HSE06 predicts that chalcopyrite silver indium telluride has a cell volume V (16 atoms) of 547.4 Å³. PBEsol gives Ag₂AlBa₄Zn (C2) a unit cell volume (Z = 4) of 1098 Å³. HSE06 gives Mg4ZnAl3Cr4S16 (P2/m) a volume of the conventional unit cell of 528.9 Å³ and a number of formula units Z of 1. optB86b-vdW predicts that GeSe₃Si (C2/m) has a cell volume V of 497.4 Å³ and a number of atoms in the cell of 20. PET-MAD-S 1.6 (machine-learned potential) predicts that Pb2MoO5 (C2/m) has a unit cell volume (Z = 4) of 559.7 Å³. PBEsol predicts that CaCu5As4 (P-3m1) has a unit-cell volume of 169.9 Å³ and a number of atoms in the cell of 10. MACE-MPA-0 (machine-learned potential) predicts that CdHfO₆Zn₃ (R3m) has a conventional cell volume (hexagonal axes) of 444.2 Å³, a number of atoms in the cell of 33 and a volume per atom of 13.46 Å³. r2SCAN gives ferroelectric lithium tantalate a volume of the unit cell (hexagonal axes, 30 atoms) of 315.9 Å³ and a volume per atom of 10.53 Å³. r2SCAN+rVV10 predicts that strontium metaniobate (Fm-3m) has a volume of the unit cell of 492.8 Å³ and a number of formula units Z of 4. r2SCAN gives C₃UZr₂ (Immm) a unit-cell volume of 166.0 Å³ and a number of atoms in the cell of 12. PBEsol gives AlNbPd₂ (P6₃/mmc) a volume of the conventional unit cell (Z = 2) of 126.6 Å³. r2SCAN gives Lu₂P₄Zn₃ (P6₃/mmc) a cell volume of 347.6 Å³, a number of formula units Z of 2 and a volume per atom of 19.31 Å³. MACE-MPA-0 (machine-learned potential) predicts that NSc₃Zn (Cmcm) has a volume of the conventional unit cell of 344.1 Å³ and a number of formula units Z of 4. PET-OMat-S (machine-learned potential) gives BrCa₂Cl₅Rb₂ (Cmmm) a unit cell volume of 658.9 Å³ and a number of formula units Z of 2. r2SCAN predicts that GeO₆Si₂ (C222) has a unit cell volume (Z = 2) of 260.7 Å³. r2SCAN predicts that Al₃Au₇ (C2/m) (remark: doubtful: this method may have relaxed the cell to another structure than the given one) has a unit-cell volume of 345.3 Å³ and a number of atoms in the cell of 20.